Ga2Al2P3As [P3m1] by PET-OMat-S (machine-learned potential) → lattice thermal conductivity at room temperature, averaged over x, y and z 44.43 W/m·K, κ_L perpendicular to c at room temperature 49.05 W/m·K, lattice contribution to the c-axis thermal conductivity at room temperature 35.20 W/m·K, mean phonon thermal conductivity κ_ph at room temperature, excluding phonon-isotope scattering 45.59 W/m·K
CNOF5 [P1, #1] by rev-vdW-DF2 → net magnetization 0.00 μ_B/atom